r2SCAN meta-GGA gives Ti4CuAlC2 (P-6m2) a Ti 3d partial density of states at the Fermi level per eV per Ti atom of 0.77, a Cu 3d partial density of states at the Fermi level per eV per Cu atom of 0.14, an Al 3p partial density of states at the Fermi level per eV per Al atom of 0.16 and a C 2p partial density of states at the Fermi level per eV per C atom of 0.063.
r2SCAN meta-GGA predicts that MnTi5Se10 (P-1) has a d ln μ/d ln V of the magnetic moment μ of 1.02 and a bulk modulus (K) of 40.2 GPa.
r2SCAN+U gives MgV6O15 (Cm) a shortest V–O bond length of 1.56 Å and a shortest Mg–O bond length of 1.99 Å.
r2SCAN meta-GGA predicts that a thin (010)-oriented layer of AgInTiS3 (about 8 Å thick, orientation given in the ordered crystal's axes, with thallium in place of the outermost indium) has a CBM depth below vacuum of 4.1 eV.
HSE06 hybrid DFT predicts that Ti4VS8 (R-3m) has a calculated band gap in one spin channel of 0.86 eV.
HSE06 hybrid DFT gives Ag8TiSe6 (Pmn2_1) a calculated Eg of 1.3 eV.
r2SCAN meta-GGA gives La3Ni8Rh (R-3m) an average atomic basin volume of lanthanum from Bader analysis of 19.3 Å^3, an average atomic basin volume of nickel from Bader analysis of 13.5 Å^3 and an average atomic basin volume of rhodium from Bader analysis of 18.8 Å^3.
r2SCAN meta-GGA predicts that YIrAl (Pnma) has a square root of the a-axis mean-square displacement of Al at 298 K of 0.086 Å, an rms displacement u_rms of Al along [010] at T = 298 K of 0.085 Å and a u_rms,∥c(Al, 298 K) of 0.080 Å.
r2SCAN+U predicts that Cs2Co2PaO6 (P2_1/m) has a magnetization M of 0.1 Bohr magnetons per atom.
HSE06 hybrid DFT gives HfOsIrGa (F-43m) a calculated Eg of 0.5 eV.
r2SCAN+rVV10 predicts that Rb2Hg2PdBr4Cl4 (C2/m) has a Cl quadrupolar coupling magnitude of 31.8 MHz and a highest zero-field quadrupole resonance frequency of the Cl nuclei of 16.1 MHz.
r2SCAN+rVV10 predicts that La6PtSe2S3 (C2/m) has a L* (CIELAB colour) of 51, a CIE 1976 a* coordinate of 29, a CIE 1976 b* coordinate of 5 and a chroma C* of 29.
r2SCAN+U gives BaAg2MnV2O8 (P-3) (remark: without LO-TO splitting) a highest optical phonon frequency at Γ of 879 cm⁻¹.
r2SCAN+U gives Cr2TiO4 (I41/amd) (at 600 K) an a-axis lattice thermal conductivity of 5.7 W/(m·K), a κ_lat (b axis) of 5.7 W/(m·K) and a κ_lat (c axis) of 0.94 W/(m·K).
r2SCAN meta-GGA predicts that HfTi2Si2 (P4/mbm) has a B0 of 148 GPa.
DFT-LDA gives Sc3CoAl3Ge2 (P-62m) a DOS within ~0.2 eV of EF of 0.317 states/eV per atom.
r2SCAN meta-GGA predicts that TiNi2Ga2 (Pmmn) has a reflectance (λ = 450 nm) of 53 %, a reflectance (λ = 550 nm) of 50 %, a reflectance (λ = 633 nm) of 49 % and a reflectance (λ = 650 nm) of 51 %.
HSE06 hybrid DFT predicts that interstitial H at the Al0.25Ga0.75As/GaAs(001) interface (1.56×10¹⁴/cm²) has an E_seg (relative to bulk GaAs) of -0.05 eV, an E_seg (relative to bulk Al0.25Ga0.75As) of 0.00 eV and a partitioning energy (bulk Al0.25Ga0.75As minus bulk GaAs) of -0.05 eV.
r2SCAN meta-GGA gives HoMn12 (I-4m2) a DOS(EF) of 0.35 per eV per atom.
r2SCAN meta-GGA gives Cr2Ir (Fd-3m) an electronic density of states N(EF) with SO coupling of 0.67 per eV per atom and an atomisation energy per atom including spin-orbit effects of 4.40 eV/atom.
r2SCAN meta-GGA predicts that BaSi(PO4)2 (C2/m) has a mean Ba on-site force constant of 91 N/m, a mean Si on-site force constant of 484 N/m, a mean P on-site force constant of 1056 N/m and a mean O on-site force constant of 389 N/m.
r2SCAN meta-GGA predicts that BaAu4In6 (P-6m2) has a shear modulus G of 22.7 GPa, a modulus of elasticity of 61.4 GPa, a Poisson's ratio of 0.35, a calculated density of 10.4 g/cc, a bulk modulus (K) of 69.2 GPa and a universal anisotropy index A^U of 0.29.
r2SCAN+rVV10 predicts that FeB(110) (Pnma) on top of MnO(100) (Fm-3m) (remark: this method failed a lab check: work of separation) has an ideal work of separation (W_sep) of 1.60 J m⁻².
r2SCAN meta-GGA gives PdCu2 (C2/m) a shortest Pd–Cu bond length of 2.55 Å and a closest Cu–Cu contact distance of 2.56 Å.
r2SCAN+rVV10 gives PuOCl2 (Immm) an EFG tensor eigenvalue Vzz for O of -3.52 ×10²¹ V/m², an asymmetry parameter of the electric field gradient at O of 0.83, an O quadrupolar coupling magnitude of 2.18 MHz, a highest zero-field quadrupole resonance frequency of the O nuclei of 0.594 MHz, an EFG tensor eigenvalue Vzz for Cl of -6.85 ×10²¹ V/m² and an asymmetry parameter of the electric field gradient at Cl of 0.35.
PBEsol + spin-orbit coupling predicts that YPt4Au (F-43m) has a TCR at 300 K of 0.34 % per K, a 77 K resistivity of 11 μΩ-cm, a resistivity of a 8 nm nanowire along the most favorable of the three axes at 300 K of 66 μΩ-cm, a 300 K current-weighted mean free path of conduction electrons of 2.9 nm, a Drude relaxation time at 300 K of 5.2 fs and an electronic thermal conductivity κe at 300 K estimated using the Wiedemann-Franz law of 15 W/(m·K).
r2SCAN meta-GGA gives V2Ni3Ru3 (Pmmm) a single-crystal elastic constant C11 of 396 GPa, a single-crystal elastic constant C12 of 178 GPa, a single-crystal elastic constant C13 of 235 GPa, a single-crystal elastic constant C22 of 405 GPa, a single-crystal elastic constant C23 of 214 GPa and a single-crystal elastic constant C33 of 353 GPa.
HSE06 + spin-orbit coupling predicts that electrons in BaLaAgTe2S (Cmcm) has a Seebeck coefficient at 900 K and a carrier concentration of 1e+18 cm⁻³ of -560 μV/K, a Seebeck coefficient at 900 K and a carrier concentration of 1e+19 cm⁻³ of -363 μV/K and a Seebeck coefficient at 900 K and a carrier concentration of 1e+20 cm⁻³ of -180 μV/K.
r2SCAN with HSE06 band edges gives arsenic on the selenium site in BaB2Se6 (Cmce) (16g site at (0.21, 0.19, 0.59), under growth conditions most favorable to the defect) an E_form at the VBM (q = +1) of 0.66 eV, an E_form at the VBM (q = 0) of 1.40 eV and an E_form at the VBM (q = -1) of 2.55 eV.
r2SCAN+rVV10 predicts that SrCaFe4Ge4 (Cmmm) has a ΔHf of -0.3 eV/atom.
r2SCAN+U+rVV10 shifted to the HSE06 gap gives Na3VCl6 (C2) a photon energy at which the direct absorption coefficient reaches 1 μm⁻¹ of 3.17 eV, a calculated absorption onset energy minus bandgap of 0.16 eV, a photon energy at which the direct absorption coefficient reaches 10 μm⁻¹ of 4.73 eV, a direct-transition absorption coefficient α(589 nm) of 0.00 per μm and an ideal solar conversion efficiency of a 0.5 micron thick PV cell without phonon-assisted absorption of 1.1 %.
r2SCAN meta-GGA gives CoSi2(001)/Si0.5Ge0.5(001) interface with Te substituted for Ge or Si (1.62×10¹⁴/cm²) (remark: the contact is strongly strained; a lone dopant may differ; an idealized interface; this method failed its lab check) a ΔE (substituting for Ge in bulk Si0.5Ge0.5, relative to the main interface site) of 1.17 eV, a ΔE (substituting for Si in bulk Si0.5Ge0.5, relative to the main interface site) of 1.13 eV, an energy at the Si site in the seventh atomic layer of Si0.5Ge0.5 relative to the main interface site of 1.13 eV, an energy relative to the main interface site (Si site, third atomic layer of Si0.5Ge0.5) of 0.85 eV, a ΔE vs. main interface site (Si site, Si0.5Ge0.5 atomic layer 1) of 0.30 eV and a ΔE vs. main interface site (Ge site, Si0.5Ge0.5 atomic layer 1) of 0.22 eV.